r2SCAN predicts that KSn2Ta3O10 [P4/mmm] (remark: or more) has a m*e along the heaviest axis of 50 m0 and a highest hole effective mass in any crystal direction of 50 m0.
r2SCAN predicts that Mg4ScPS4 [Pm, #6] (remark: or more) has a m*e along the heaviest axis of 50 m0.
r²SCAN+D4 predicts that SiS2OF6 [P1, #1] (remark: or more) has a m*e along the heaviest axis of 50 m0 and a highest hole effective mass in any crystal direction of 50 m0.
r2SCAN predicts that Lu2O2IBr [P4/nmm, #129] (remark: or more) has a m*e along the heaviest axis of 50 m0 and a highest hole effective mass in any crystal direction of 50 m0.
a calculation of effective masses (r²SCAN on HSE06's structure, without spin-orbit coupling) gives RbSr2Nb3O10 [P4/mmm] (remark: or more) a m*e along the heaviest axis of 50 m0 and a highest hole effective mass in any crystal direction of 50 m0.
r²SCAN+rVV10 predicts that LiCrTeSe [R3m] (remark: or more) has a m*e along the heaviest axis of 50 m0.